Compound	Space group	System	Theory	Band gap by G0W0 from r2SCAN with spin-orbit coupling [eV]	Splitting of the conduction edge between the spins by G0W0 from r2SCAN with spin-orbit coupling [eV]	Margin from the conduction edge up to the lowest empty d level by G0W0 from r2SCAN with spin-orbit coupling [eV]
inverse spinel NiMn2O4	Imma	start: r²SCAN	spin-polarised G0W0 from r2SCAN (with PBEsol+U's spin-orbit coupling added)	1.07	0.68	0.00
elpasolite Rb2KFeF6	-	start: r²SCAN	spin-polarised G0W0 from r2SCAN (with PBE+U's spin-orbit coupling added)	6.69	1.66	0.00
ZnMn(CO3)2	R-3	start: r²SCAN	spin-polarised G0W0 from r2SCAN (with PBEsol+U's spin-orbit coupling added)	5.96	0.00	0.60
Cr1 Nb1 O4	Cmmm	start: r²SCAN	spin-polarised G0W0 from r2SCAN (with PBE+U's spin-orbit coupling added)	1.47	0.00	0.00
2H-BaMnO3	P63/mmc	start: r²SCAN	spin-polarised G0W0 from r2SCAN (with PBEsol+U's spin-orbit coupling added)	3.93	0.00	0.00